Simulation summary

magnesium cadmium sulfide (Mg<sub>4</sub>CdS<sub>5</sub>) [I-4m2], N substituting for S, Wyckoff position 4f (0, 0.5, 0.65) by HSE06 -> (0/−1) level relative to the valence band maximum 1.06 eV, (0/−1) level's depth below the conduction band minimum 2.68 eV